First-principles data

When tetragonal Ba₅Ho₈Mn₄O₂₁ (I4/m) is calculated with r2SCAN+U, the largest spin moment within a sphere without 4f moments is 3.96 μB and the best other order less best altermagnet is -0.8 meV per magnetic atom.